First-principles data

With r2SCAN, we obtain for Rh₃Hf₂Sc (space group P4/mmm, tetragonal) a hull distance of 36 meV per atom, a cohesive energy (E_coh) of 6.46 eV atom⁻¹, a N(EF) of 0.80 per eV per atom, a Sommerfeld parameter γ from the bare DOS at EF of 11.34 mJ/(mol K²), a crystal density of 11.52 g cm⁻³ and an energy of formation including the spin-orbit interaction of -0.956 eV atom⁻¹.
With PBEsol+DMFT, we obtain for Co2O (space group P-31m) a Sommerfeld coefficient of 126.72 mJ/(mol K²).
With r2SCAN, we obtain for Co-substituted CuSn (5 of 10 Cu sites) a volume change vs. the unreacted elements of -7.49 %, a formation energy relative to the pure elements of -0.0177 eV/atom and a formation energy relative to competing phases of 0.015 eV/atom.
Calculations on InCuAg₂S₄ (space group Aem2, orthorhombic) with PBEsol+DMFT yield a Sommerfeld coefficient of 16.288 mJ/(mol K²).
With r2SCAN, we obtain for AuCoZr₄ (space group P4/mcc, tetragonal) a hull distance of 67 meV per atom, a cohesive energy (E_coh) of 5.44 eV atom⁻¹, a N(EF) of 0.97 per eV per atom, a Sommerfeld parameter γ from the bare DOS at EF of 13.74 mJ/(mol K²), a crystal density of 8.67 g cm⁻³ and an energy of formation including the spin-orbit interaction of -0.307 eV atom⁻¹.
With r²SCAN+rVV10, we obtain for TlCuTe (space group P-6m2) a hull distance of 50 meV per atom, a cohesive energy (E_coh) of 3.16 eV atom⁻¹, a N(EF) of 0.16 per eV per atom, a Sommerfeld parameter γ from the bare DOS at EF of 1.17 mJ/(mol K²), a crystal density of 8.04 g cm⁻³ and an energy of formation including the spin-orbit interaction of -0.123 eV atom⁻¹.
With r2SCAN, we obtain for Ba7Sn(BO3)6 (space group R-3) an isochoric molar heat capacity at 50 K of 144 J/(mol K), an isochoric molar heat capacity at 100 K of 301 J/(mol K), an isochoric molar heat capacity at 200 K of 464 J/(mol K), an isochoric molar heat capacity at 298 K of 557 J/(mol K), an isochoric molar heat capacity at 600 K of 698 J/(mol K) and an isochoric molar heat capacity at 1000 K of 755 J/(mol K).
Calculations on LaIr2Sn2 (space group P21/m) with r2SCAN yield a hull distance of 19 meV per atom, a cohesive energy (E_coh) of 5.60 eV atom⁻¹, a N(EF) of 0.64 per eV per atom, a Sommerfeld parameter γ from the bare DOS at EF of 7.50 mJ/(mol K²), a crystal density of 11.35 g cm⁻³ and an energy of formation including the spin-orbit interaction of -0.650 eV atom⁻¹.